Calculated properties

Formula  Space group  Method  Remark  Result
intermetallic Ni14PtSn  Amm2  DFT (r2SCAN)  -  energy above hull 94 meV/atom; cohesive energy 4.61 eV/atom; states at Fermi level 0.97 per eV per atom; unenhanced Sommerfeld coefficient 36.8 mJ/(mol K²); density 10.21 g/cm³; formation energy with spin-orbit coupling 0.019 eV/atom
Sc3CuO (scandium copper oxide)  Cmcm  DFT (r2SCAN)  -  energy above hull 60 meV/atom; cohesive energy 5.18 eV/atom; states at Fermi level 0.93 per eV per atom; unenhanced Sommerfeld coefficient 10.95 mJ/(mol K²); density 4.44 g/cm³
RbPtP  P-6m2  r²SCAN+rVV10  -  energy above hull 130 meV/atom; cohesive energy 4.06 eV/atom; states at Fermi level 0.78 per eV per atom; unenhanced Sommerfeld coefficient 5.52 mJ/(mol K²); density 6.88 g/cm³; formation energy with spin-orbit coupling -0.551 eV/atom
nine-layer rhombohedral barium ruthenium trioxide (BaRuO3)  -  DFT (r2SCAN)  -  energy above hull 0.0 meV/atom; cohesive energy 5.41 eV/atom; states at Fermi level 0.19 per eV per atom; unenhanced Sommerfeld coefficient 2.20 mJ/(mol K²); density 6.89 g/cm³
intermetallic NiPt2  P21/c  DFT (r2SCAN)  -  energy above hull 39 meV/atom; cohesive energy 5.42 eV/atom; states at Fermi level 0.85 per eV per atom; unenhanced Sommerfeld coefficient 6.00 mJ/(mol K²); density 17.7 g/cm³; formation energy with spin-orbit coupling -0.074 eV/atom
SrMg3Si2 (strontium magnesium silicide)  C2/m  DFT (r2SCAN)  -  vibrational entropy (50 K) 13.2 J/(mol K); vibrational entropy (100 K) 51.6 J/(mol K); vibrational entropy (200 K) 124.8 J/(mol K); vibrational entropy (298 K) 177.6 J/(mol K); vibrational entropy (600 K) 277.2 J/(mol K); vibrational entropy (1000 K) 352.8 J/(mol K)
ScPdAs (scandium palladium arsenide)  F-43m  PET-OMAD-S (machine-learned potential)  -  lowest optical phonon at the zone centre (negative if imaginary) 175.4 cm⁻¹; mean linear thermal expansion coefficient at 300 K 11.02 10⁻⁶/K; mean Grüneisen parameter at 300 K 1.838; heat capacity at constant pressure at 300 K 71.61 J/(mol K); entropy at 298.15 K 98.01 J/(mol K)
MnCr2O8 (manganese chromium oxide)  P-3  r²SCAN+U+rVV10  -  isochoric heat capacity (50 K) 28 J/(mol K); isochoric heat capacity (100 K) 77 J/(mol K); isochoric heat capacity (200 K) 150 J/(mol K); isochoric heat capacity (298 K) 191 J/(mol K); isochoric heat capacity (600 K) 244 J/(mol K); isochoric heat capacity (1000 K) 262 J/(mol K)
intermetallic RuAl6  Cmcm  DFT (r2SCAN)  -  energy above hull 0.0 meV/atom; cohesive energy 4.32 eV/atom; states at Fermi level 0.26 per eV per atom; unenhanced Sommerfeld coefficient 4.34 mJ/(mol K²); density 4.02 g/cm³
Mg14NiCrO16 (magnesium nickel chromium oxide)  P4/mmm  r²SCAN+U  -  energy above hull 61 meV/atom; states at Fermi level 0.03 per eV per atom; unenhanced Sommerfeld coefficient 2.2 mJ/(mol K²); density 3.92 g/cm³
Au2GeBi  Pmmn  DFT (r2SCAN)  -  energy above hull 60 meV/atom; cohesive energy 3.20 eV/atom; states at Fermi level 0.36 per eV per atom; unenhanced Sommerfeld coefficient 3.40 mJ/(mol K²); density 12.45 g/cm³; formation energy with spin-orbit coupling 0.063 eV/atom
ordered Ba0.5Ca0.5Te  R-3m  DFT (r2SCAN)  -  entropy at 298.15 K 90.66 J/(mol K)
amorphous B-Si-H-C (25 at.% Si, 9 at.% H and 8 at.% C, balance B, 1.872 g/cm3)  -  r²SCAN+rVV10  a learned potential made the glass  vibrational entropy at 300 K 1.30 k_B per atom; zero-point energy 115 meV/atom
La2TiPt4Si3 (lanthanum titanium platinum silicide)  P-4m2  DFT (r2SCAN)  -  energy above hull 28 meV/atom; cohesive energy 6.09 eV/atom; states at Fermi level 0.53 per eV per atom; unenhanced Sommerfeld coefficient 12.5 mJ/(mol K²); density 10.57 g/cm³; formation energy with spin-orbit coupling -1.153 eV/atom
intermetallic CrMn2Fe5  I4/mmm  DFT (r2SCAN)  -  energy above hull 163 meV/atom; cohesive energy 4.00 eV/atom; states at Fermi level 0.78 per eV per atom; unenhanced Sommerfeld coefficient 14.72 mJ/(mol K²); density 7.43 g/cm³
KLuS2 (potassium lutetium sulfide)  R-3m  DFT (r2SCAN)  -  isochoric heat capacity (50 K) 27.6 J/(mol K); isochoric heat capacity (100 K) 61.2 J/(mol K); isochoric heat capacity (200 K) 86.4 J/(mol K); isochoric heat capacity (298 K) 93.2 J/(mol K); isochoric heat capacity (600 K) 98.0 J/(mol K); isochoric heat capacity (1000 K) 99.2 J/(mol K)
Rb2InCrI6  I4/m  r²SCAN+U+rVV10  -  energy above hull 45 meV/atom; states at Fermi level 0.10 per eV per atom; unenhanced Sommerfeld coefficient 2.3 mJ/(mol K²); density 4.62 g/cm³; formation energy with spin-orbit coupling -0.990 eV/atom
La3N2Br  P63/mmc  DFT (r2SCAN)  -  energy above hull 0.0 meV/atom; cohesive energy 5.43 eV/atom; states at Fermi level 0.41 per eV per atom; unenhanced Sommerfeld coefficient 5.76 mJ/(mol K²); density 6.64 g/cm³
intermetallic Nb2PtGa3  P63/mmc  DFT (r2SCAN)  -  energy above hull 0.0 meV/atom; cohesive energy 5.08 eV/atom; states at Fermi level 0.25 per eV per atom; unenhanced Sommerfeld coefficient 3.48 mJ/(mol K²); density 10.54 g/cm³; formation energy with spin-orbit coupling -0.561 eV/atom
MgHgSi2P4  I-4  DFT (r2SCAN)  -  isochoric heat capacity (50 K) 37.6 J/(mol K); isochoric heat capacity (100 K) 80.8 J/(mol K); isochoric heat capacity (200 K) 140.8 J/(mol K); isochoric heat capacity (298 K) 168.0 J/(mol K); isochoric heat capacity (600 K) 190.4 J/(mol K); isochoric heat capacity (1000 K) 196.0 J/(mol K)
intermetallic Fe3Ir  P2/m  DFT (r2SCAN)  -  energy above hull 61 meV/atom; cohesive energy 5.38 eV/atom; states at Fermi level 0.36 per eV per atom; unenhanced Sommerfeld coefficient 3.36 mJ/(mol K²); density 11.68 g/cm³; formation energy with spin-orbit coupling -0.105 eV/atom
InAlBP3  Pmn21  DFT (r2SCAN)  -  lowest optical phonon at the zone centre (negative if imaginary) 65.21 cm⁻¹; mean linear thermal expansion coefficient at 300 K 4.568 10⁻⁶/K; mean Grüneisen parameter at 300 K 0.707; heat capacity at constant pressure at 300 K 120.48 J/(mol K); entropy at 298.15 K 129.00 J/(mol K)
ZrPdCu2  Pmmn  DFT (r2SCAN)  -  energy above hull 51 meV/atom; cohesive energy 4.77 eV/atom; states at Fermi level 0.46 per eV per atom; unenhanced Sommerfeld coefficient 4.32 mJ/(mol K²); density 9.05 g/cm³
Ga4Bi3Sb (gallium bismuth antimonide)  P-43m  DFT (r2SCAN)  -  mean linear thermal expansion coefficient at 300 K 7.046 10⁻⁶/K; mean Grüneisen parameter at 300 K 0.744; heat capacity at constant pressure at 300 K 193.52 J/(mol K); entropy at 298.15 K 344.00 J/(mol K)